DFT results

lithium tetrachloroiodate (LiICl4) [P-1]
functional: r²SCAN+rVV10
density: 3.10 g/cm³
energy above competing phases: 4 meV/atom
cohesive energy: 2.33 eV/atom

MoMnP2 [P6_3/mmc], spin-unpolarized
functional: DFT (r2SCAN)
density: 6.71 g/cm³
cohesive energy: 4.39 eV/atom
states at Fermi level: 0.75 per eV per atom

Fe5CoP2 [P1]
functional: DFT (r2SCAN)
density: 7.39 g/cm³
energy above competing phases: 33 meV/atom
cohesive energy: 4.62 eV/atom
states at Fermi level: 0.64 per eV per atom

VPtSi [Pnma]
functional: DFT (r2SCAN)
density: 10.53 g/cm³
energy above competing phases: -97 meV/atom
cohesive energy: 5.79 eV/atom